{"compound": "calcite-type GaBO3", "space_group": "R-3c", "method": "r²SCAN", "D_calc [g/cc]": 4.96, "decomposition energy (negative if stable) [meV atom⁻¹]": -29, "cohesive energy (E_coh) [eV/atom]": 5.82}